DFT results

| Compound | Symmetry | Method | Result |
|---|---|---|---|
| Pd2Pt3Zn4 | P-3m1, no. 164 | DFT (PBEsol) | density of states within about 0.2 eV of the Fermi level 0.276 states/eV per atom; shear modulus (Hill average) 53.36 GPa; Young's modulus (Hill average) 146.5 GPa; elastic constant C11 299.0 GPa; elastic constant C12 162.4 GPa; elastic constant C13 127.2 GPa |
| Bi2Na3NpS6 | C2/m, no. 12 | DFT (r2SCAN) | volume 24.0 Å³ per atom |
| Al4As4CdS | R3m, no. 160 | PET-MAD-S 1.6 (machine-learned potential) | bulk modulus 66 GPa |
| BiIn3Pt12 | P4/mmm, no. 123 | DFT (r2SCAN) | states at Fermi level with spin-orbit coupling 0.43 per eV per atom |